Simulation summary

## orthorhombic BeO$_{3}$Zn$_{2}$ (Cmc2$_{1}$, no. 36)
DFT (r2SCAN) results
shear modulus: 69 GPa
Young's modulus: 183 GPa

## tetragonal AuFeO$_{4}$ (I4$_{1}$md, no. 109)
r²SCAN+U results
shear modulus: 79.4 GPa
Young's modulus: 211 GPa
Poisson ratio: 0.33
density: 8.05 g/cm³
hydrostatic bulk modulus: 202 GPa
universal anisotropy index: 2.9

## monoclinic As$_{2}$Ge$_{2}$S$_{7}$ (P2$_{1}$/c, no. 14)
DFT (r2SCAN) results
shear modulus: 6 GPa
Young's modulus: 15 GPa

## tetragonal KLaNaO$_{5}$Ta (P4/nmm, no. 129)
DFT (r2SCAN) results
shear modulus: 38.6 GPa
Young's modulus: 99.7 GPa
Poisson ratio: 0.29
density: 5.51 g/cm³
hydrostatic bulk modulus: 78.2 GPa
universal anisotropy index: 0.62

## monoclinic Ba$_{3}$Ca$_{2}$N$_{6}$Si$_{2}$ (C2/c, no. 15)
DFT (r2SCAN) results
shear modulus: 35.6 GPa
Young's modulus: 93.4 GPa
Poisson ratio: 0.31
density: 4.69 g/cm³
hydrostatic bulk modulus: 82.6 GPa
universal anisotropy index: 0.59

## tetragonal Pt$_{4}$Sb$_{4}$Ti$_{2}$Zr (I-42m, no. 121)
DFT (r2SCAN) results
shear modulus: 50.6 GPa
Young's modulus: 134 GPa
Poisson ratio: 0.33
density: 9.98 g/cm³
hydrostatic bulk modulus: 129 GPa
universal anisotropy index: 0.27

## CrXeF6 (P21/c)
r²SCAN+U+rVV10 results
shear modulus: 9 GPa
Young's modulus: 22 GPa

## Tutton salt Tl$_{2}$Ni(SO$_{4}$)$_{2}$·6H$_{2}$O
r²SCAN+U results
shear modulus: 9.8 GPa
Young's modulus: 26.6 GPa
Poisson ratio: 0.35
density: 3.82 g/cm³
hydrostatic bulk modulus: 29.3 GPa
universal anisotropy index: 1.0